| formula | symmetry | case | method | remark | result |
|---|---|---|---|---|---|
| triclinic C16H12ClNO3 | #2 | - | r²SCAN+rVV10 shifted to the HSE06 gap | - | refractive index at 589 nm (at 38° from c) 1.76; refractive index at 589 nm (at 33° from b) 1.79; refractive index at 589 nm (at 29° from a) 2.02 |
| orthorhombic Cr3CN | #63 | - | r²SCAN | - | volume 9.5 Å³/atom |
| orthorhombic BAl3P3As | #25 | - | PBEsol | - | formation energy -0.30 eV/atom |
| monoclinic Zn2MnO3 | #9 | - | r²SCAN + spin-orbit coupling | - | magnetic anisotropy constant 0.090 MJ/m³; magnetic anisotropy energy 0.041 meV per magnetic atom |
| Nb6WMo | Amm2 | - | r²SCAN | - | resistivity times mean free path along worst axis 7.25 ×10⁻¹⁶ Ω m² |
| rhombohedral HfNbC2 | #166 | - | PBEsol | - | mean surface energy of the equilibrium shape 1.785 J/m²; share of the equilibrium shape on its main form of face 100 %; flatness of the equilibrium shape 1; elongation of the equilibrium shape 1; sphericity of the equilibrium shape 0.81; formation energy of a 5 nm particle -0.635 eV per atom |
| CsCl-type ZnZr | - | - | TPSS | doubtful: it includes the strain energy of another functional's geometry | formation energy -0.30 eV/atom |
| orthorhombic HfNiRhIr | #47 | - | r²SCAN | - | formation energy -0.70 eV/atom |
| orthorhombic Cs4Cd2PbSn | #38 | - | r²SCAN shifted to the HSE06 gap | - | computed onset above band gap 0.37 eV; onset of direct absorption at 10 per μm 1.51 eV; direct absorption at 589 nm 49 per μm; efficiency of an ideal solar cell 0.5 μm thick by direct absorption 16.9 % |
| monoclinic Ge4SiS6 | #9 | - | r²SCAN + spin-orbit coupling | - | undoped Seebeck coefficient (900 K) -355 μV/K |
| NaCl-type LaS | - | - | r²SCAN0 | - | isotropic shear modulus 42.7 GPa; isotropic Young's modulus 111 GPa; isotropic Poisson's ratio 0.293; elastic constant C11 206 GPa; elastic constant C12 30.5 GPa; elastic constant C13 30.5 GPa |
| monoclinic GaPSe2S2 | #5 | - | r²SCAN+rVV10 | - | field gradient Vzz (Ga) 2.44 ×10²¹ V/m²; field gradient's asymmetry (Ga) 0.77; quadrupole coupling size (Ga) 10.1 MHz; highest NQR line (Ga) 5.54 MHz; field gradient Vzz (P) -0.33 ×10²¹ V/m²; field gradient's asymmetry (P) 0.04 |
| amorphous MgAl2O4 | - | Cl on O's site, mean over sites, Fermi level at the valence band's top, against Cl2 molecules and O2 molecules | HSE06 | this method failed its lab check; a learned potential made the glass; the carrier often lies away from the defect | formation energy (charge 0) 5.47 eV; formation energy (charge -1) 9.76 eV |
| Na2MnGaF7 | P3121 | - | HSE06 | - | sizes of the largest moments within atomic spheres (Mn) 4.24 μB |
| monoclinic C9H10O3 | #4 | - | r²SCAN+rVV10 | - | bulk over shear modulus 1.85; longitudinal sound speed 3.93 km/s; transverse sound speed 2.20 km/s; mean sound speed 2.45 km/s; Debye temperature 351 K; minimum lattice thermal conductivity 1.1 W/(m K) |
| monoclinic (TeCl3)(AsF6) | #14 | - | r²SCAN+rVV10 | - | electrons per atom (filled shells, As 4s) 0.6; band centre from the valence band top (filled shells, As 4s) -9.52 eV; electrons per atom (filled shells, As 4p) 0.9; band centre from the valence band top (filled shells, As 4p) -5.74 eV; electrons per atom (filled shells, Te 5s) 1.8; band centre from the valence band top (filled shells, Te 5s) -9.95 eV |
| orthorhombic Ca2ZnO3 | #36 | O vacancy, site 4a: 0 0.37 0.05 | r²SCAN with HSE06 band edges | further charges may be stable | unpaired electrons (charge +2) 0.00; unpaired electrons (charge +1) 1; unpaired electrons (charge 0) 0.00 |
| orthorhombic SrSeO3 | #62 | Sb substituting for Se, 12.5% Sb substitution | WC | - | net spin moment of the cell 1 μB; largest spin moment on one atom 0.292 μB |
| InGa3N4 | P-43m | Sn on In's site, in equilibrium with the phases into which the crystal would decompose | r²SCAN with HSE06 band edges | further charges may be stable | formation energy with Fermi level in mid gap -0.56 eV |
| glassy Ge0.3As0.05Se0.65 | - | - | r²SCAN with HSE06's shift | a learned potential made the glass; this method failed a lab check: Tauc gap, between like materials | computed Tauc gap 1.545 eV |
| monoclinic K4Fe3F12 | #12 | - | r²SCAN+U | - | distance to the next valence band of its spin 2.47 eV; distance to the valence top of the other spin 2.07 eV |
| ScOBr on ZrSeS | - | - | r²SCAN+rVV10 | - | binding energy 10.7 meV/Å²; spacing 3.39 Å; interface dipole -0.0479 eV |
| hexagonal Co7Ge4 | #187 | - | r²SCAN | - | electrons per atom (filled shells, Co 3d) 7.9; band centre from the Fermi level (filled shells, Co 3d) -2.18 eV; electrons per atom (filled shells, Ge 4s) 1.5; band centre from the Fermi level (filled shells, Ge 4s) -9.64 eV; electrons per atom (filled shells, Ge 4p) 3.1; band centre from the Fermi level (filled shells, Ge 4p) -4.33 eV |
| glassy As0.07Te0.28Se0.65 | - | - | r²SCAN+rVV10 | - | density 4.829 g/cm³; mean coordination 2.150; mean bond length 2.521 Å |